{"compound": "tellurobismuthite (Bi2Te3)", "system": "electron transport", "method": "HSE06 + spin-orbit coupling", "Seebeck coefficient at 900 K and a carrier concentration of 1e+19 cm⁻³ [uV/K]": -22, "Seebeck coefficient at 900 K and a carrier concentration of 1e+20 cm⁻³ [uV/K]": -102}
{"compound": "La2O2Te (103) (I4/mmm) covered by WC (10-10) (P-6m2)", "method": "r2SCAN+rVV10 with HSE06 band edges", "remark": "this method failed a lab check: a barrier's change between two metals on one substrate", "n-SBH [eV]": 1.78, "p-SBH [eV]": 0.833}